Computed values

Compound, Symmetry, System, Method, Seebeck coefficient at 900 K (doping 1e+18 per cm³) [μV/K], Seebeck coefficient at 900 K (doping 1e+19 per cm³) [μV/K], Seebeck coefficient at 900 K (doping 1e+20 per cm³) [μV/K]
Mg3Se2S, Cc, electrons, r2SCAN+SOC, -470, -278, -143